First-principles data

[rVV10] NbTaTe8VW (space group Cm): volume of the conventional unit cell = 655.3 Å³, number of formula units Z = 2, volume per atom = 27.30 Å³
[r²SCAN+rVV10] Cu2PdSc2 (space group P4/mbm): unit cell volume (Z = 2) = 163.4 Å³
[DFT (r2SCAN)] As2AuSn2 (space group R-3m): unit cell volume (hexagonal axes, Z = 3) = 365.9 Å³, volume per atom = 24.39 Å³
[r²SCAN+rVV10] ordered AlP0.25As0.5Sb0.25 (space group I-4): unit cell volume (16 atoms) = 377.3 Å³
[DFT (r2SCAN)] CuGdO2 (space group P63/mmc): unit cell volume (Z = 2) = 128.0 Å³, volume per atom = 16.00 Å³
[r²SCAN+rVV10] Al2Mg2NaSbTe4 (space group Cm): cell volume V (20 atoms) = 654.8 Å³
[DFT (r2SCAN)] MgIrZn2 (space group Fm-3m): volume of the unit cell = 230.6 Å³, number of formula units Z = 4
[DFT (LDA)] Cd2HgSn2Te5 (space group Imm2): unit cell volume = 560.5 Å³, number of formula units Z = 2, volume per atom = 28.02 Å³
[DFT-PBEsol] ordered Si0.5Sn0.5 (space group P3m1): conventional cell volume (10 atoms) = 269.3 Å³
[DFT (r2SCAN)] KAcTe2 (space group R-3m): volume of the conventional unit cell (hexagonal axes, 12 atoms) = 501.0 Å³
[RPBE] InP2Se6Tl (space group P-1) (remark: it relaxed far from the starting structure): cell volume = 753.2 Å³, number of atoms in the cell = 20, volume per atom = 37.66 Å³
[r²SCAN+rVV10] ordered Mg0.25Cd0.75Br2 (space group R-3m): cell volume (hexagonal axes, 36 atoms) = 1019 Å³